DFT results

At the GGA-PBEsol level, AgCdZr$_6$ in Pm$\bar{3}$ shows a lowest Γ-point phonon frequency excluding acoustic modes (imaginary reported as negative) of 98.75 1/cm, a λ of 0.735 and an electron mean free path at room temperature of 2.745 nm.
According to r²SCAN, Sn4Si3Ge in P3m1 (+0.75% biaxial strain in the (0001) plane) has an atomic volume of 27.8 Å^3/atom.
According to HSE06, Cu$_2$NaKTeSe in C2/m has an avg. distance from Te to its 3 NNs of 2.567 Å and an avg. distance from Se to its 3 NNs of 2.419 Å.
According to r2SCAN with HSE06 band edges, Al on B's site in w-BN in P63mc (in the growth that favours it most) has a defect formation energy at mid-gap of 2.87 eV.